K2 Ni1 Se4 Ti1 in C2/c was studied in r2SCAN+rVV10, where its EFG tensor eigenvalue V_zz for Ni equals 7.72 ×10²¹ V/m², its EFG asymmetry parameter η at the Ni site equals 0.09, its Ni quadrupolar coupling constant C_Q (absolute value) equals 30.3 MHz, its position of the highest-frequency peak in the nickel NQR spectrum equals 15.1 MHz, its EFG tensor eigenvalue V_zz for Ti equals -1.83 ×10²¹ V/m² and its EFG asymmetry parameter η at the Ti site equals 0.72.

Within DFT-r2SCAN, YCu4Sn in F-43m is found to have an EFG tensor eigenvalue V_zz for Y of 0.00 ×10²¹ V/m², an EFG tensor eigenvalue V_zz for Cu of -5.42 ×10²¹ V/m², an EFG asymmetry parameter η at the Cu site of 0.00, a Cu quadrupolar coupling constant C_Q (absolute value) of 28.8 MHz, a position of the highest-frequency peak in the copper NQR spectrum of 14.4 MHz and an EFG tensor eigenvalue V_zz for Sn of 0.00 ×10²¹ V/m².